## trigonal Al$_7$O$_9$ in P$\bar{3}$, no. 147
DFT (r2SCAN) results
net magnetic moment: 0.00 μB/formula unit

## Cr2AlC MAX phase in P63/mmc
HSEsol results
net moment per formula unit: 0.25 μB

## orthorhombic AlAgSc$_3$ in Cmcm, no. 63
DFT (r2SCAN) results
magnetic moment: 1.53 μB per formula unit

## trigonal Cu$_2$AgRb$_3$Cl$_8$ in P$\bar{3}$m1, no. 164
r2SCAN+rVV10 results
magnetic moment per formula unit: 0.00 μB

## cubic Pb$_3$Pa in Pm$\bar{3}$m, no. 221
DFT (r2SCAN) results
magnetic moment: 0.00 μB per formula unit

## rock-salt GdN
revPBE results
net moment: 7.0 μB per formula unit

## orthorhombic Mg$_2$AsN$_3$ in Cmc2$_1$, no. 36
DFT (r2SCAN) results
total spin moment: 0.00 μB/formula unit

## tetragonal USr$_2$F$_8$ in I4/mmm, no. 139
r2SCAN+U results
remark: the magnetic order is undecided
total magnetic moment per formula unit: 2.00 μB

## SnTa2O6 in Pnma
DFT (r2SCAN) results
total spin moment: 0.00 μB per formula unit

## Hf2TiIrO8 in C2/m
hybrid DFT (HSE06) results
remark: another spin order may be lower
net moment: 1.00 μB per formula unit

## hexagonal SnZrCu$_2$ in P6$_3$/mmc, no. 194
DFT (r2SCAN) results
magnetic moment: 0.00 μB per formula unit

## tetragonal Zr$_2$Hf$_6$C in I4/mmm, no. 139
DFT (r2SCAN) results
magnetic moment per formula unit: 0.00 μB

## Ce2Pd4PtGa3 in P-4m2
DFT (r2SCAN) results
remark: doubtful: the cells may be in different spin or electronic states, so their differences needn't come from the stated change; another spin order may be lower
total magnetic moment: 1.59 μB per formula unit

## (PHClF)(PClF2) in P1
DFT (r2SCAN) results
net moment: 0.00 μB per formula unit

## orthorhombic ZnRuTm in Pnma, no. 62
DFT (r2SCAN) results
remark: 4f moments left out
net moment per formula unit: 0.00 μB

## KAsF6 in F-43m
DFT (r2SCAN) results
magnetic moment per formula unit: 0.00 μB

## tetragonal OsTl$_2$Cl$_6$ in I4/mmm, no. 139
r2SCAN+rVV10 results
net magnetic moment: 0.00 μB/formula unit

## YZr2In in Cmcm
DFT (r2SCAN) results
total magnetic moment per formula unit: 0.00 μB

## cubic Ga$_4$Mn in Im$\bar{3}$m, no. 229
WC results
total magnetic moment: 0.00 μB/formula unit

## monoclinic Pt$_4$MoSe$_{10}$ in C2/m, no. 12
r2SCAN+rVV10 results
remark: another spin order may be lower
total magnetic moment: 2.22 μB/formula unit

## Fe2CoGa in F-43m
r2SCAN+D4 results
total magnetic moment per formula unit: 6.37 μB

## hexagonal TaTiP in P$\bar{6}$2m, no. 189
DFT (PBE) results
net magnetic moment: 0.00 μB/formula unit

## tetragonal AgRuO$_4$ in I$\bar{4}$, no. 82
DFT (r2SCAN) results
remark: doubtful: it relaxed to a cell whose proportions differ from the given one's by over 8%
total spin moment: 0.99 μB/formula unit

## trigonal IrRuMoO$_6$ in P3m1, no. 156
DFT (PBEsol) results
remark: another spin order may be lower
magnetic moment: 1.85 μB/formula unit